Computed values

Sc2CuZn intermetallic (Fm-3m) / DFT (r2SCAN) / Sc–Cu nearest-neighbor distance 2.85 Å / Sc–Zn nearest-neighbor distance 2.85 Å
potassium chloride KCl5 (Cm) / r2SCAN+rVV10 / distance between nearest chlorine atoms 2.04 Å / K–Cl nearest-neighbor distance 3.09 Å
CaPt2Al9 intermetallic (I4_1/amd) / DFT (r2SCAN) / Pt–Al nearest-neighbor distance 2.60 Å / Ca–Al nearest-neighbor distance 3.32 Å
rubidium vanadium telluride RbVTe2 (C2/c) / r2SCAN+rVV10 / V–Te nearest-neighbor distance 2.60 Å / Rb–Te nearest-neighbor distance 3.73 Å
La3Ir5Al6 intermetallic (Pmmn) / DFT (r2SCAN) / Ir–Al nearest-neighbor distance 2.52 Å / La–Ir nearest-neighbor distance 3.05 Å
Ga7Sn6 intermetallic (R-3m) / DFT (r2SCAN) / distance between nearest gallium atoms 2.79 Å / Ga–Sn nearest-neighbor distance 2.93 Å
VFePt3 (C2/c) / DFT (r2SCAN) / V–Pt nearest-neighbor distance 2.66 Å / Fe–Pt nearest-neighbor distance 2.67 Å / distance between nearest platinum atoms 2.69 Å
BaFeRhP2 (I-4m2) / DFT (r2SCAN) / Fe–P nearest-neighbor distance 2.31 Å / Rh–P nearest-neighbor distance 2.31 Å / Ba–P nearest-neighbor distance 3.42 Å
Ba2PdAu3Ga4 intermetallic (P-4m2) / DFT (r2SCAN) / Au–Ga nearest-neighbor distance 2.60 Å / Pd–Ga nearest-neighbor distance 2.60 Å / Ba–Pd nearest-neighbor distance 3.48 Å
LiNpN2 (I41/amd) / DFT (r2SCAN) / Li–N nearest-neighbor distance 2.23 Å / Np–N nearest-neighbor distance 2.23 Å
zirconium cobalt phosphide ZrCoP (P2_1/m) / DFT (r2SCAN) / Co–P nearest-neighbor distance 2.28 Å / Zr–P nearest-neighbor distance 2.57 Å
strontium mercury protactinium chloride SrHgPaCl6 (P-31c) / r2SCAN+rVV10 / Pa–Cl nearest-neighbor distance 2.66 Å / Sr–Cl nearest-neighbor distance 2.90 Å / Hg–Cl nearest-neighbor distance 3.44 Å